Calculated properties

- BaCaAl₄O₈ (barium calcium aluminum oxide) (Imm2), electrons: r²SCAN with spin–orbit coupling S (600 K, doping 1e+18 cm⁻³) -472 μV K⁻¹, S (600 K, doping 1e+19 cm⁻³) -277 μV K⁻¹, S (600 K, doping 1e+20 cm⁻³) -109 μV K⁻¹
- Zr₂Ni₂InSb (zirconium nickel indium antimonide) (I-42d), electrons: r²SCAN with spin–orbit coupling (remark: The undoped crystal's own electrons and holes change the coefficient by 10 μV/K or more up to 10¹⁸ per cm³ at 600 K and up to 10¹⁹ at 900 K, and the second set's often at heavier doping and lower temperature too. Those values hang on the gap, and on giving electrons and holes the same relaxation time. HSE06 gives these bands a gap of 0.58 eV) S (600 K, doping 1e+18 cm⁻³) -401 μV K⁻¹, S (600 K, doping 1e+19 cm⁻³) -449 μV K⁻¹, S (600 K, doping 1e+20 cm⁻³) -262 μV K⁻¹, S (600 K, doping 1e+21 cm⁻³) -93 μV K⁻¹
- WMo₂Se₆ (tungsten molybdenum selenide) (P3m1), electrons: HSE06 with spin–orbit coupling S (600 K, doping 1e+18 cm⁻³) -687 μV K⁻¹, S (600 K, doping 1e+19 cm⁻³) -489 μV K⁻¹, S (600 K, doping 1e+20 cm⁻³) -294 μV K⁻¹, S (600 K, doping 1e+21 cm⁻³) -119 μV K⁻¹
- Cu2HgSnSeS3 (Cm), holes: r²SCAN with spin–orbit coupling (remark: The undoped crystal's own electrons and holes change the coefficient by 10 μV/K or more up to 10¹⁹ per cm³ at 300 K, up to 10²⁰ at 600 K and up to 10²⁰ at 900 K, and the second set's often at heavier doping and lower temperature too. Those values, of which some even have their sign reversed, hang on the gap, and on giving electrons and holes the same relaxation time. r2SCAN usually makes a gap too narrow. HSE06 gives these bands a gap of 0.62 eV) S (600 K, doping 1e+18 cm⁻³) -45 μV K⁻¹, S (600 K, doping 1e+19 cm⁻³) 12 μV K⁻¹, S (600 K, doping 1e+20 cm⁻³) 238 μV K⁻¹, S (600 K, doping 1e+21 cm⁻³) 124 μV K⁻¹
- PtSe₄ (platinum selenide) (P2₁/c), holes: r²SCAN with spin–orbit coupling (remark: The undoped crystal's own electrons and holes change the coefficient by 10 μV/K or more up to 10²¹ per cm³ at 300 K, up to 10²¹ at 600 K and up to 10²¹ at 900 K, and the second set's often at heavier doping and lower temperature too. Those values, of which some even have their sign reversed, hang on the overlap, and on giving electrons and holes the same relaxation time. r2SCAN can close a real gap. HSE06 gives these bands no gap) S (600 K, doping 1e+18 cm⁻³) -15 μV K⁻¹, S (600 K, doping 1e+19 cm⁻³) -15 μV K⁻¹, S (600 K, doping 1e+20 cm⁻³) -12 μV K⁻¹, S (600 K, doping 1e+21 cm⁻³) 19 μV K⁻¹
- Li16Ta2ON8 (R-3), holes: r²SCAN with spin–orbit coupling S (600 K, doping 1e+18 cm⁻³) 824 μV K⁻¹, S (600 K, doping 1e+19 cm⁻³) 626 μV K⁻¹, S (600 K, doping 1e+20 cm⁻³) 427 μV K⁻¹, S (600 K, doping 1e+21 cm⁻³) 229 μV K⁻¹
- Sr3P4 (Fdd2), electrons: HSE06 with spin–orbit coupling S (600 K, doping 1e+18 cm⁻³) -647 μV K⁻¹, S (600 K, doping 1e+19 cm⁻³) -449 μV K⁻¹, S (600 K, doping 1e+20 cm⁻³) -257 μV K⁻¹, S (600 K, doping 1e+21 cm⁻³) -84 μV K⁻¹
- ZnGa₂S₄ (zinc gallium sulfide) (P-42m), electrons: r²SCAN with spin–orbit coupling S (600 K, doping 1e+18 cm⁻³) -410 μV K⁻¹, S (600 K, doping 1e+19 cm⁻³) -222 μV K⁻¹, S (600 K, doping 1e+20 cm⁻³) -108 μV K⁻¹
- ReO2F3 (P21/c), electrons: r²SCAN with spin–orbit coupling (remark: The electrons are so heavy that they may hop rather than move in bands, which the calculation assumes) S (600 K, doping 1e+18 cm⁻³) -850 μV K⁻¹, S (600 K, doping 1e+19 cm⁻³) -652 μV K⁻¹, S (600 K, doping 1e+20 cm⁻³) -454 μV K⁻¹, S (600 K, doping 1e+21 cm⁻³) -254 μV K⁻¹
- B₁₂C₂Mg (Imma), holes: r²SCAN with spin–orbit coupling S (600 K, doping 1e+18 cm⁻³) 658 μV K⁻¹, S (600 K, doping 1e+19 cm⁻³) 461 μV K⁻¹, S (600 K, doping 1e+20 cm⁻³) 276 μV K⁻¹, S (600 K, doping 1e+21 cm⁻³) 153 μV K⁻¹
- LiH₂C₅O₄ (P-1), electrons: r²SCAN with spin–orbit coupling (remark: The electrons are so heavy that they may hop rather than move in bands, which the calculation assumes) S (600 K, doping 1e+18 cm⁻³) -755 μV K⁻¹, S (600 K, doping 1e+19 cm⁻³) -556 μV K⁻¹, S (600 K, doping 1e+20 cm⁻³) -357 μV K⁻¹, S (600 K, doping 1e+21 cm⁻³) -151 μV K⁻¹
- BaFGeIn (P4/nmm), electrons: HSE06 with spin–orbit coupling S (600 K, doping 1e+18 cm⁻³) 5 μV K⁻¹, S (600 K, doping 1e+19 cm⁻³) 5 μV K⁻¹
- C₂CaO₄ (Pmna), holes: r²SCAN with spin–orbit coupling (remark: The holes are so heavy that they may hop rather than move in bands, which the calculation assumes) S (600 K, doping 1e+18 cm⁻³) 772 μV K⁻¹, S (600 K, doping 1e+19 cm⁻³) 573 μV K⁻¹, S (600 K, doping 1e+20 cm⁻³) 374 μV K⁻¹, S (600 K, doping 1e+21 cm⁻³) 169 μV K⁻¹
- CsNdO2 (P63/mmc), holes: r²SCAN with spin–orbit coupling S (600 K, doping 1e+18 cm⁻³) 846 μV K⁻¹, S (600 K, doping 1e+19 cm⁻³) 648 μV K⁻¹, S (600 K, doping 1e+20 cm⁻³) 450 μV K⁻¹, S (600 K, doping 1e+21 cm⁻³) 258 μV K⁻¹
- AsSe₂Te (P1), electrons: r²SCAN with spin–orbit coupling (remark: The undoped crystal's own electrons and holes change the coefficient by 10 μV/K or more up to 10¹⁸ per cm³ at 900 K, and the second set's often at heavier doping and lower temperature too. Those values hang on the gap, and on giving electrons and holes the same relaxation time. r2SCAN usually makes a gap too narrow. HSE06 gives these bands a gap of 1.35 eV) S (600 K, doping 1e+18 cm⁻³) -633 μV K⁻¹, S (600 K, doping 1e+19 cm⁻³) -436 μV K⁻¹, S (600 K, doping 1e+20 cm⁻³) -245 μV K⁻¹, S (600 K, doping 1e+21 cm⁻³) -95 μV K⁻¹
- Sr₅Si₃ (strontium silicide) (I4/mcm), electrons: r²SCAN with spin–orbit coupling (remark: The undoped crystal's own electrons and holes change the coefficient by 10 μV/K or more up to 10²¹ per cm³ at 300 K, up to 10²¹ at 600 K and up to 10²¹ at 900 K, and the second set's often at heavier doping and lower temperature too. Those values, of which some even have their sign reversed, hang on the overlap, and on giving electrons and holes the same relaxation time. r2SCAN can close a real gap. HSE06 gives these bands no gap) S (600 K, doping 1e+18 cm⁻³) 10 μV K⁻¹, S (600 K, doping 1e+19 cm⁻³) 9 μV K⁻¹, S (600 K, doping 1e+20 cm⁻³) 8 μV K⁻¹, S (600 K, doping 1e+21 cm⁻³) -20 μV K⁻¹
- Rb₂U₂O₇ (rubidium uranium oxide) (P2₁/c), electrons: r²SCAN with spin–orbit coupling S (600 K, doping 1e+18 cm⁻³) -673 μV K⁻¹, S (600 K, doping 1e+19 cm⁻³) -474 μV K⁻¹, S (600 K, doping 1e+20 cm⁻³) -276 μV K⁻¹, S (600 K, doping 1e+21 cm⁻³) -88 μV K⁻¹
- Ba3Ag2Zn2P4 (P-3m1), electrons: r²SCAN with spin–orbit coupling (remark: The undoped crystal's own electrons and holes change the coefficient by 10 μV/K or more up to 10²⁰ per cm³ at 300 K, up to 10²⁰ at 600 K and up to 10²⁰ at 900 K, and the second set's often at heavier doping and lower temperature too. Those values, of which some even have their sign reversed, hang on the overlap, and on giving electrons and holes the same relaxation time. r2SCAN can close a real gap) S (600 K, doping 1e+21 cm⁻³) -70 μV K⁻¹
- Ca₆OSi₂ (Fm-3m), holes: r²SCAN with spin–orbit coupling (remark: The undoped crystal's own electrons and holes change the coefficient by 10 μV/K or more up to 10¹⁹ per cm³ at 600 K and up to 10²⁰ at 900 K, and the second set's often at heavier doping and lower temperature too. Those values, of which some even have their sign reversed, hang on the gap, and on giving electrons and holes the same relaxation time. r2SCAN usually makes a gap too narrow. HSE06 gives these bands a gap of 0.73 eV) S (600 K, doping 1e+18 cm⁻³) -290 μV K⁻¹, S (600 K, doping 1e+19 cm⁻³) 222 μV K⁻¹, S (600 K, doping 1e+20 cm⁻³) 389 μV K⁻¹, S (600 K, doping 1e+21 cm⁻³) 195 μV K⁻¹
- Pb₂O₃ (lead oxide) (Cmcm), electrons: HSE06 with spin–orbit coupling S (600 K, doping 1e+18 cm⁻³) -485 μV K⁻¹, S (600 K, doping 1e+19 cm⁻³) -290 μV K⁻¹, S (600 K, doping 1e+20 cm⁻³) -120 μV K⁻¹
- Cu2HfS3 (P21/m), holes: r²SCAN with spin–orbit coupling (remark: The undoped crystal's own electrons and holes change the coefficient by 10 μV/K or more up to 10¹⁸ per cm³ at 600 K and up to 10¹⁹ at 900 K, and the second set's often at heavier doping and lower temperature too. Those values hang on the gap, and on giving electrons and holes the same relaxation time. r2SCAN usually makes a gap too narrow) S (600 K, doping 1e+18 cm⁻³) 562 μV K⁻¹, S (600 K, doping 1e+19 cm⁻³) 401 μV K⁻¹, S (600 K, doping 1e+20 cm⁻³) 220 μV K⁻¹, S (600 K, doping 1e+21 cm⁻³) 103 μV K⁻¹
- AgTaS3 (Cmcm), electrons: HSE06 with spin–orbit coupling S (600 K, doping 1e+18 cm⁻³) -273 μV K⁻¹, S (600 K, doping 1e+19 cm⁻³) -294 μV K⁻¹, S (600 K, doping 1e+20 cm⁻³) -130 μV K⁻¹, S (600 K, doping 1e+21 cm⁻³) -53 μV K⁻¹
- KO₈P₂Sb (R-3), electrons: HSE06 with spin–orbit coupling S (600 K, doping 1e+18 cm⁻³) -580 μV K⁻¹, S (600 K, doping 1e+19 cm⁻³) -383 μV K⁻¹, S (600 K, doping 1e+20 cm⁻³) -195 μV K⁻¹, S (600 K, doping 1e+21 cm⁻³) -47 μV K⁻¹
- SnSiP3 (Pnma), electrons: r²SCAN with spin–orbit coupling (remark: The undoped crystal's own electrons and holes change the coefficient by 10 μV/K or more up to 10²¹ per cm³ at 300 K, up to 10²¹ at 600 K and up to 10²¹ at 900 K, and the second set's often at heavier doping and lower temperature too. Those values hang on the overlap, and on giving electrons and holes the same relaxation time. r2SCAN can close a real gap. HSE06 gives these bands no gap) S (600 K, doping 1e+18 cm⁻³) -2 μV K⁻¹, S (600 K, doping 1e+19 cm⁻³) -2 μV K⁻¹, S (600 K, doping 1e+20 cm⁻³) -2 μV K⁻¹, S (600 K, doping 1e+21 cm⁻³) -1 μV K⁻¹